First-principles data

ordered K₀.₅Na₀.₅S (No. 194) was studied in HSE06 under pressure (with r2SCAN+rVV10's cells and pressures), where its HSE06 gap's slope with the logarithm of the volume equals -0.56 eV and its least direct HSE06 gap's slope with the logarithm of the volume equals -0.56 eV.